First-principles data

compound; symmetry; functional; θ_CW [K]
K4Zn3PdF12; Im-3m; r2SCAN meta-GGA; -4.3